First-principles data

Compound	Space group	Functional	Remark	Magnetic moment [μB/formula unit]
monoclinic Bi2SrO4	C2/m, no. 12	HSE06	-	0.00
CaPd3Si2	Imma	r2SCAN	-	0.00
monoclinic ReRb3O5	P21, no. 4	r2SCAN	-	0.00
cubic Sn4PdTe4	P-43m, no. 215	r²SCAN+rVV10	-	0.00
orthorhombic RhY3	Pnma, no. 62	r2SCAN	-	0.53
orthorhombic WHf3N6	Cmc21, no. 36	r2SCAN	-	0.00
tetragonal PdCs2F4	P42/mnm, no. 136	r²SCAN+rVV10	-	0.00
rhombohedral ThTbC	R3m, no. 160	r²SCAN+D4	4f moments left out; the magnetic order is undecided	0.80
monoclinic BaMo2O12P2	P21/c, no. 14	r2SCAN	-	0.00
rhombohedral CuPd4Co2Li	R-3m, no. 166	r2SCAN	-	5.01
orthorhombic AuMnSi2	Pmma, no. 51	r2SCAN	-	0.00
tetragonal Ir3Fe13	P4/mmm, no. 123	LDA	-	35.02
tetragonal CoSb2O6	P42/mnm, no. 136	PBE+U	other calculations of this phase find no net moment	3.00
Ca3Ru	P-3m1	r2SCAN	-	0.00
BaNiF4	Cmc21	PBE+U	in its own antiferromagnetic order	0.00
monoclinic In3B4	C2/m, no. 12	PBEsol	-	0.00